First-principles data

BiO₈P₂Y (#119) (temperature: 300 K) was studied in r2SCAN meta-GGA, where its κ_lat equals 7.1 W/m·K, its lattice thermal conductivity κ_pure of isotopically pure material equals 7.1 W/m·K, its lattice thermal conductivity κ_L for 100 nm grains equals 4.8 W/m·K, its phononic thermal diffusivity equals 3.2 mm²/s, its constant-volume volumetric heat capacity ρc_v equals 2.24 MJ/(m³ K) and its heat-capacity-weighted mean anharmonic linewidth relative to frequency (%) equals 1.4. CrPS₄ (#12) (temperature: 300 K) was studied in r2SCAN+rVV10, where its κ_L along a equals 18 W/m·K, its phonon thermal conductivity along b equals 12 W/m·K and its c-axis lattice thermal conductivity equals 1.9 W/m·K. orthorhombic Bi₂O₅Si (#36) (temperature: 300 K) was studied in r2SCAN meta-GGA, where its κ_L along a equals 1.1 W/m·K, its phonon thermal conductivity along b equals 1.7 W/m·K and its c-axis lattice thermal conductivity equals 3.2 W/m·K. Within r2SCAN meta-GGA, R-Nb₂O₅ (#12) (temperature: 600 K) is found to have a κ_lat of 4.8 W/m·K, a lattice thermal conductivity κ_pure of isotopically pure material of 4.8 W/m·K, a lattice thermal conductivity κ_L for 100 nm grains of 4.1 W/m·K, a phononic thermal diffusivity of 1.8 mm²/s, a constant-volume volumetric heat capacity ρc_v of 2.70 MJ/(m³ K) and a heat-capacity-weighted mean anharmonic linewidth relative to frequency (%) of 6.1. Sr3Bi2Te2S4 (R-3m) (at 600 K) was studied in r2SCAN+rVV10, where its κ_lat equals 1.2 W/m·K, its lattice thermal conductivity κ_pure of isotopically pure material equals 1.2 W/m·K, its lattice thermal conductivity κ_L for 100 nm grains equals 0.97 W/m·K, its phononic thermal diffusivity equals 0.85 mm²/s, its constant-volume volumetric heat capacity ρc_v equals 1.39 MJ/(m³ K) and its heat-capacity-weighted mean anharmonic linewidth relative to frequency (%) equals 4.4. Within r2SCAN+rVV10, BiCs₂SbSr₂ (#99) (temperature: 300 K) is found to have a κ_lat of 0.89 W/m·K, a lattice thermal conductivity κ_pure of isotopically pure material of 0.89 W/m·K, a lattice thermal conductivity κ_L for 100 nm grains of 0.69 W/m·K, a phononic thermal diffusivity of 1.0 mm²/s, a constant-volume volumetric heat capacity ρc_v of 0.85 MJ/(m³ K) and a heat-capacity-weighted mean anharmonic linewidth relative to frequency (%) of 3.5. GaIrS₃ (#11) (temperature: 300 K) was studied in r2SCAN+rVV10, where its κ_lat equals 16 W/m·K, its lattice thermal conductivity κ_pure of isotopically pure material equals 17 W/m·K, its lattice thermal conductivity κ_L for 100 nm grains equals 7.6 W/m·K, its phononic thermal diffusivity equals 9.0 mm²/s, its constant-volume volumetric heat capacity ρc_v equals 1.82 MJ/(m³ K) and its heat-capacity-weighted mean anharmonic linewidth relative to frequency (%) equals 1.1. Within r2SCAN meta-GGA, CuMgO₆Se₂ (#12) (temperature: 600 K) is found to have a κ_L along a of 2.7 W/m·K, a phonon thermal conductivity along b of 6.1 W/m·K and a c-axis lattice thermal conductivity of 3.9 W/m·K. Hg₂MgS₃ (#36) (temperature: 300 K) was studied in r2SCAN+rVV10, where its κ_lat equals 0.65 W/m·K, its lattice thermal conductivity κ_pure of isotopically pure material equals 0.66 W/m·K, its lattice thermal conductivity κ_L for 100 nm grains equals 0.51 W/m·K, its phononic thermal diffusivity equals 0.42 mm²/s, its constant-volume volumetric heat capacity ρc_v equals 1.55 MJ/(m³ K) and its heat-capacity-weighted mean anharmonic linewidth relative to frequency (%) equals 5.6. Within r2SCAN+rVV10, BaMgPSbSr (#36) (temperature: 600 K) is found to have a κ_L along a of 2.1 W/m·K, a phonon thermal conductivity along b of 0.94 W/m·K and a c-axis lattice thermal conductivity of 1.2 W/m·K. Within r2SCAN+U, MgMn(CO3)2 (R-3) (at 300 K) is found to have a κ_lat of 8.5 W/m·K, a lattice thermal conductivity κ_pure of isotopically pure material of 8.6 W/m·K, a lattice thermal conductivity κ_L for 100 nm grains of 6.5 W/m·K, a phononic thermal diffusivity of 3.3 mm²/s, a constant-volume volumetric heat capacity ρc_v of 2.60 MJ/(m³ K) and a heat-capacity-weighted mean anharmonic linewidth relative to frequency (%) of 1.4. Within r2SCAN+rVV10, Ba₂K₃S₆U (#12) (temperature: 600 K) is found to have a κ_L along a of 1.0 W/m·K, a phonon thermal conductivity along b of 0.90 W/m·K and a c-axis lattice thermal conductivity of 0.66 W/m·K. Within r2SCAN+rVV10, Se₄SnTe (#12) (temperature: 300 K) is found to have a κ_L along a of 1.2 W/m·K, a phonon thermal conductivity along b of 5.4 W/m·K and a c-axis lattice thermal conductivity of 4.9 W/m·K. Within r2SCAN+U, AsCaCrO₅ (#15) (temperature: 600 K) is found to have a κ_lat of 2.6 W/m·K, a lattice thermal conductivity κ_pure of isotopically pure material of 2.6 W/m·K, a lattice thermal conductivity κ_L for 100 nm grains of 2.3 W/m·K, a phononic thermal diffusivity of 0.82 mm²/s, a constant-volume volumetric heat capacity ρc_v of 3.17 MJ/(m³ K) and a heat-capacity-weighted mean anharmonic linewidth relative to frequency (%) of 5.1. Within r2SCAN meta-GGA, Ru4Si3 (Pnma) (at 300 K) (remark: metallic, and in good metals electrons carry most of the heat; the lattice part leaves out scattering by electrons, so may be too high) is found to have a κ_lat of 3.4 W/m·K, a lattice thermal conductivity κ_pure of isotopically pure material of 3.4 W/m·K, a lattice thermal conductivity κ_L for 100 nm grains of 2.7 W/m·K, a phononic thermal diffusivity of 1.2 mm²/s, a constant-volume volumetric heat capacity ρc_v of 2.90 MJ/(m³ K) and a heat-capacity-weighted mean anharmonic linewidth relative to frequency (%) of 2.4. Within r2SCAN meta-GGA, O₇Pd₂Sc₂ (#227) (temperature: 300 K) is found to have a κ_lat of 13 W/m·K, a lattice thermal conductivity κ_pure of isotopically pure material of 13 W/m·K, a lattice thermal conductivity κ_L for 100 nm grains of 6.2 W/m·K, a phononic thermal diffusivity of 4.7 mm²/s, a constant-volume volumetric heat capacity ρc_v of 2.83 MJ/(m³ K) and a heat-capacity-weighted mean anharmonic linewidth relative to frequency (%) of 2.1. AsCaLaTe (#160) (temperature: 600 K) was studied in r2SCAN+rVV10, where its κ_lat equals 2.6 W/m·K, its lattice thermal conductivity κ_pure of isotopically pure material equals 2.6 W/m·K, its lattice thermal conductivity κ_L for 100 nm grains equals 2.1 W/m·K, its phononic thermal diffusivity equals 2.0 mm²/s, its constant-volume volumetric heat capacity ρc_v equals 1.33 MJ/(m³ K) and its heat-capacity-weighted mean anharmonic linewidth relative to frequency (%) equals 2.1. N₈O₆P₆Sr₃ (#147) (temperature: 600 K) was studied in r2SCAN meta-GGA, where its κ_lat equals 2.0 W/m·K, its lattice thermal conductivity κ_pure of isotopically pure material equals 2.0 W/m·K, its lattice thermal conductivity κ_L for 100 nm grains equals 1.8 W/m·K, its phononic thermal diffusivity equals 0.71 mm²/s, its constant-volume volumetric heat capacity ρc_v equals 2.88 MJ/(m³ K) and its heat-capacity-weighted mean anharmonic linewidth relative to frequency (%) equals 3.2. AgGeLa₃S₇ (#173) (temperature: 300 K) was studied in r2SCAN meta-GGA, where its κ_lat equals 2.2 W/m·K, its lattice thermal conductivity κ_pure of isotopically pure material equals 2.2 W/m·K, its lattice thermal conductivity κ_L for 100 nm grains equals 1.6 W/m·K, its phononic thermal diffusivity equals 1.3 mm²/s, its constant-volume volumetric heat capacity ρc_v equals 1.63 MJ/(m³ K) and its heat-capacity-weighted mean anharmonic linewidth relative to frequency (%) equals 1.9. Within r2SCAN meta-GGA, ZnSiF6 (R-3) (at 600 K) is found to have a κ_L along a of 2.3 W/m·K, a phonon thermal conductivity along b of 2.3 W/m·K and a c-axis lattice thermal conductivity of 3.1 W/m·K. Within r2SCAN+rVV10, Ac₃Cs₃Se₈Th (#166) (temperature: 300 K) is found to have a κ_lat of 1.2 W/m·K, a lattice thermal conductivity κ_pure of isotopically pure material of 1.2 W/m·K, a lattice thermal conductivity κ_L for 100 nm grains of 0.91 W/m·K, a phononic thermal diffusivity of 1.2 mm²/s, a constant-volume volumetric heat capacity ρc_v of 1.02 MJ/(m³ K) and a heat-capacity-weighted mean anharmonic linewidth relative to frequency (%) of 1.8. Within r2SCAN meta-GGA, Lu₂O₄Zn (#12) (temperature: 300 K) is found to have a κ_L along a of 3.6 W/m·K, a phonon thermal conductivity along b of 3.2 W/m·K and a c-axis lattice thermal conductivity of 3.7 W/m·K. Cr3Ge (Pm-3n) (at 600 K) was studied in r2SCAN meta-GGA (remark: metallic, and in good metals electrons carry most of the heat; the lattice part leaves out scattering by electrons, so may be too high), where its κ_lat equals 8.8 W/m·K, its lattice thermal conductivity κ_pure of isotopically pure material equals 9.2 W/m·K, its lattice thermal conductivity κ_L for 100 nm grains equals 7.5 W/m·K, its phononic thermal diffusivity equals 2.8 mm²/s, its constant-volume volumetric heat capacity ρc_v equals 3.17 MJ/(m³ K) and its heat-capacity-weighted mean anharmonic linewidth relative to frequency (%) equals 0.79. O₂Zr (#29) (temperature: 300 K) was studied in r2SCAN meta-GGA, where its κ_lat equals 8.6 W/m·K, its lattice thermal conductivity κ_pure of isotopically pure material equals 8.7 W/m·K, its lattice thermal conductivity κ_L for 100 nm grains equals 6.0 W/m·K, its phononic thermal diffusivity equals 3.1 mm²/s, its constant-volume volumetric heat capacity ρc_v equals 2.75 MJ/(m³ K) and its heat-capacity-weighted mean anharmonic linewidth relative to frequency (%) equals 1.9. As measured, O2Zr (phase not stated) has a thermal conductivity of 2 W/(m K) (273 to 1473 K). AgF₂ (#60) (temperature: 300 K) was studied in r2SCAN+rVV10, where its κ_L along a equals 1.3 W/m·K, its phonon thermal conductivity along b equals 1.2 W/m·K and its c-axis lattice thermal conductivity equals 2.3 W/m·K. Within r2SCAN meta-GGA, ordered K₀.₂₅Li₀.₇₅BO₂ (#148) (temperature: 300 K) is found to have a κ_lat of 2.2 W/m·K, a lattice thermal conductivity κ_pure of isotopically pure material of 2.2 W/m·K, a lattice thermal conductivity κ_L for 100 nm grains of 1.7 W/m·K, a phononic thermal diffusivity of 0.91 mm²/s, a constant-volume volumetric heat capacity ρc_v of 2.40 MJ/(m³ K) and a heat-capacity-weighted mean anharmonic linewidth relative to frequency (%) of 3.1. Within r2SCAN meta-GGA, AsBiCa₂O₆ (#36) (temperature: 600 K) is found to have a κ_lat of 1.1 W/m·K, a lattice thermal conductivity κ_pure of isotopically pure material of 1.1 W/m·K, a lattice thermal conductivity κ_L for 100 nm grains of 1.0 W/m·K, a phononic thermal diffusivity of 0.44 mm²/s, a constant-volume volumetric heat capacity ρc_v of 2.62 MJ/(m³ K) and a heat-capacity-weighted mean anharmonic linewidth relative to frequency (%) of 7.6. Within r2SCAN+U, NiO₆TeTi (#163) (temperature: 600 K) is found to have a κ_L along a of 3.9 W/m·K, a phonon thermal conductivity along b of 3.9 W/m·K and a c-axis lattice thermal conductivity of 3.4 W/m·K. Gd₃InO₆ (#148) (temperature: 600 K) was studied in r2SCAN meta-GGA, where its κ_L along a equals 5.4 W/m·K, its phonon thermal conductivity along b equals 5.4 W/m·K and its c-axis lattice thermal conductivity equals 4.7 W/m·K. Within r2SCAN+U, ErMn₂O₅ (#55) (temperature: 600 K) is found to have a κ_lat of 4.4 W/m·K, a lattice thermal conductivity κ_pure of isotopically pure material of 4.4 W/m·K, a lattice thermal conductivity κ_L for 100 nm grains of 3.2 W/m·K, a phononic thermal diffusivity of 1.2 mm²/s, a constant-volume volumetric heat capacity ρc_v of 3.54 MJ/(m³ K) and a heat-capacity-weighted mean anharmonic linewidth relative to frequency (%) of 2.7. KHC₃O₂ (#14) (temperature: 300 K) was studied in r2SCAN meta-GGA, where its κ_L along a equals 0.85 W/m·K and its c-axis lattice thermal conductivity equals 1.5 W/m·K. Ba₂N₂O₁₂Si₆Sr (#147) (temperature: 600 K) was studied in r2SCAN meta-GGA, where its κ_L along a equals 2.2 W/m·K, its phonon thermal conductivity along b equals 2.2 W/m·K and its c-axis lattice thermal conductivity equals 1.1 W/m·K.